Ir2GeB2 (I4/mmm) / PET-OMAD-S (machine-learned potential) / atomic volume: 11.5 Å³ per atom